Ir-Al compound IrAl$_3$ (P4$_2$/mnm), (100) surface, slab thickness = 13.1 Å by r²SCAN+D3(BJ) -> near-Fermi-level density of states (DOS, window half-width ≈ 0.2 eV) 0.302 states/eV per atom
ordered Hf$_{0.25}$Ti$_{0.75}$O$_2$(010) slab (P$\bar{1}$), terminated by O over O, O, O and Hf by r2SCAN -> calculated band gap at the surface 2.87 eV